{"compound": "Mn8KO16", "space_group": "P-1", "method": "r2SCAN+U", "hull distance [meV/atom]": 0.0, "total DOS at the Fermi energy [per eV per atom]": 0.19, "unenhanced Sommerfeld coefficient γ [mJ/(mol K²)]": 11.5, "ρ [g cm⁻³]": 4.42, "expt.": "Mn8KO16 (cryptomelane, C2/m): density = 4.3 g/cm³"}
{"compound": "Ti3TaGe2C2", "space_group": "P3m1", "method": "r2SCAN meta-GGA", "hull distance [meV/atom]": 6, "cohesive energy [eV/atom]": 6.43, "total DOS at the Fermi energy [per eV per atom]": 0.40, "unenhanced Sommerfeld coefficient γ [mJ/(mol K²)]": 7.60, "ρ [g cm⁻³]": 7.61, "energy of formation including the spin-orbit interaction [eV/atom]": -0.810}
{"compound": "Mn2NiAl3", "space_group": "P4/mmm", "method": "r2SCAN meta-GGA", "hull distance [meV/atom]": 7, "cohesive energy [eV/atom]": 4.08, "total DOS at the Fermi energy [per eV per atom]": 0.46, "unenhanced Sommerfeld coefficient γ [mJ/(mol K²)]": 6.48, "ρ [g cm⁻³]": 5.28}
{"compound": "Co2Hf7As2", "space_group": "Imm2", "method": "r2SCAN meta-GGA", "hull distance [meV/atom]": 46, "cohesive energy [eV/atom]": 6.04, "total DOS at the Fermi energy [per eV per atom]": 0.67, "unenhanced Sommerfeld coefficient γ [mJ/(mol K²)]": 17.5, "ρ [g cm⁻³]": 12.18, "energy of formation including the spin-orbit interaction [eV/atom]": -0.618}